Computed values

* K3TiMn2P3S (space group Cm): r2SCAN+rVV10 total spin moment 0.00 μB per formula unit
* Ca2PbSiN4 (space group I-42m): r²SCAN total spin moment 0.00 μB per formula unit
* orthorhombic BaLaSi2 (space group Cmcm, no. 63): r²SCAN total spin moment 0.00 μB per formula unit
* tetragonal CrRhPd6 (space group P4/mmm, no. 123): GGA-PBEsol (remark: doubtful) total spin moment 0.00 μB per formula unit
* cubic NbWCo4 (space group F-43m, no. 216): r²SCAN total spin moment 7.46 μB per formula unit
* orthorhombic BaNiSn2 (space group Cmcm, no. 63): r²SCAN total spin moment 0.00 μB per formula unit
* hexagonal HfWC2 (space group P6_3/mmc, no. 194): r²SCAN total spin moment 0.00 μB per formula unit
* monoclinic Cu8Ge8O7N8S (space group Cm, no. 8): r2SCANh total spin moment 0.00 μB per formula unit
* orthorhombic MnFeCo (space group Pnma, no. 62): r²SCAN total spin moment 7.96 μB per formula unit
* CuHg(SeO3)2 (space group P21/c): MS2 (remark: in its own antiferromagnetic order) total spin moment 0.00 μB per formula unit
* Hf3TiN4 (space group R-3m): r²SCAN total spin moment 0.00 μB per formula unit
* cubic TaRuNi4 (space group F-43m, no. 216): GGA-PBEsol (remark: another spin order may be lower) total spin moment 1.09 μB per formula unit
* Lu3GaO6 (space group R-3): HSE total spin moment 0.00 μB per formula unit
* triclinic Zn4CoSn3P16O48 (space group P1, no. 1): r²SCAN (remark: the magnetic order is undecided) total spin moment 3.00 μB per formula unit
* orthorhombic MoCl4 (space group Cmmm, no. 65): HSE total spin moment 0.00 μB per formula unit
* orthorhombic NaAuS (space group Cmme, no. 67): r2SCAN+rVV10 total spin moment 0.00 μB per formula unit
* cubic RuIr (space group Pm-3m, no. 221): GGA-PBE (remark: doubtful; another spin order may be lower) total spin moment 1.16 μB per formula unit
* trigonal Rb2Cd2Si2O7 (space group P-31m, no. 162): r2SCAN+rVV10 total spin moment 0.00 μB per formula unit
* tetragonal CrSb2O6 (space group P4_2/mnm, no. 136): GGA-PBEsol (remark: another spin order may be lower) total spin moment 2.78 μB per formula unit
* w-BN (space group P6_3mc, no. 186): vdW-DF-cx total spin moment 0.00 μB per formula unit
* orthorhombic Y2CuHfO6 (space group Pmc2_1, no. 26): r²SCAN (remark: the magnetic order is undecided) total spin moment 1.0 μB per formula unit
* triclinic Bi12PdTa2WO28 (space group P1, no. 1): HSE total spin moment 0.00 μB per formula unit
* tetragonal LiCuSiS3 (space group P4_2/mnm, no. 136): r2SCAN+rVV10 total spin moment 0.00 μB per formula unit
* cubic Ra2HoNbO6 (space group Fm-3m, no. 225): r²SCAN (remark: 4f moments left out) total spin moment 0.00 μB per formula unit
* orthorhombic Lu3FeO6 (space group Cmc2_1, no. 36): TASK (remark: another spin order may be lower) total spin moment 5.0 μB per formula unit
* orthorhombic Ti2TaPt5 (space group Ibam, no. 72): r²SCAN total spin moment 0.00 μB per formula unit
* tetragonal Li2IrH7 (space group P-42m, no. 111): r2SCAN+D4 total spin moment 0.00 μB per formula unit
* RuB2 (space group R-3m): vdW-DF3-opt2 total spin moment 0.00 μB per formula unit
* cubic LuRh2Tl (space group Fm-3m, no. 225): r²SCAN total spin moment 0.00 μB per formula unit
* CaHg2 (space group P6/mmm): r²SCAN total spin moment 0.00 μB per formula unit
* orthorhombic Ba2ZnP2 (space group Ibam, no. 72): r²SCAN total spin moment 0.00 μB per formula unit
* trigonal FeSc2TaS6 (space group P312, no. 149): r2SCAN+rVV10 total spin moment 0.00 μB per formula unit